Calculations on beta-Zn2BaAs2 [I4/mmm] with r2SCAN+rVV10 yield a unit-cell volume of 226.4 Å³ and a number of formula units Z of 2.
With SevenNet-l3i5+D3(BJ) (machine-learned potential), we obtain for Ti2ZrHfO8 [C222] a unit-cell volume of 310.4 Å³ and a number of formula units Z of 2.
Calculations on CoCrZrO5 [P21/c] with r2SCAN+U yield a unit-cell volume (64 atoms) of 650.2 Å³ and a volume per atom of 10.16 Å³.
Calculations on CaSrNaKBr6 [R3] with MACE-MPA-0 (machine-learned potential) yield a unit-cell volume (hexagonal axes) of 1086 Å³ and a number of formula units Z of 3.
Calculations on AlMn2 [I4/mmm] with DFT (r2SCAN) yield a unit-cell volume of 81.06 Å³, a number of atoms in the cell of 6 and a volume per atom of 13.51 Å³.
Calculations on Ba2Sr6Ca [C2/m] with DFT (r2SCAN) yield a unit-cell volume (18 atoms) of 1026 Å³ and a volume per atom of 57.01 Å³.
Calculations on In3AgAs2Te2 [P-4m2] with SCAN+rVV10 yield a unit-cell volume (8 atoms) of 243.4 Å³ and a volume per atom of 30.43 Å³.
With DFT (PBE), we obtain for W4ZrC5 [P6_3/mmc] a unit-cell volume (Z = 2) of 218.0 Å³.
Calculations on ferruccite (sodium borofluoride) with B3LYP yield a unit-cell volume of 297.6 Å³ and a number of formula units Z of 4.
Calculations on Ge2Bi2S5 [Cm] with DFT (PBEsol) yield a unit-cell volume (Z = 2) of 431.9 Å³ and a volume per atom of 24.00 Å³.
With DFT (r2SCAN), we obtain for CSi4 [Imm2] a unit-cell volume (20 atoms) of 311.1 Å³.
With DFT (PBEsol), we obtain for CrV8 [I4/mmm] a unit-cell volume (Z = 2) of 229.0 Å³.
Calculations on EuB2O3F2 [Pnc2] with DFT (r2SCAN) yield a unit-cell volume (Z = 2) of 155.4 Å³.
Calculations on LiAsF6 (lithium hexafluoroarsenate(V)) [C2/m] with DFT (r2SCAN) yield a unit-cell volume (Z = 2) of 195.0 Å³.
With OFR2, we obtain for Al2ZnAu2La [P-3m1] a unit-cell volume of 118.2 Å³ and a number of formula units Z of 1.
With DFT (PBEsol), we obtain for GeSi2 [I4_1/amd] a unit-cell volume of 249.7 Å³ and a number of atoms in the cell of 12.